Calculated properties

Task: estimate the Boltzmann equation in r²SCAN+U, with Sb's mass set to 47.9 result for Li4Ni3Ti3Sb2O16 (Cm) (temperature: 300, grain: 50, mass of: Sb, mass: 47.9) (remark: without scattering by spins).
Answer: average lattice thermal conductivity at room temperature (BTE, r2SCAN+U) with the atomic mass of one element changed 5.22 W/m-K, largest principal value of the r2SCAN+U BTE lattice thermal conductivity tensor at room temperature after mass substitution on one element 6.11 W/m-K, minimum over directions of the lattice thermal conductivity κl at room temperature from r2SCAN+U Boltzmann transport with mass substitution on one element 4.24 W/m-K, ratio of κph in the most conductive direction to that in the least conductive at room temperature with one element assigned a different mass (BTE, r2SCAN with Hubbard U) 1.44, r2SCAN+U BTE mean phonon thermal conductivity κph at room temperature with no isotope disorder and the mass of one element substituted 5.24 W/m-K and κL along a at room temperature (r2SCAN+U BTE, one element's mass changed) 4.36 W/m-K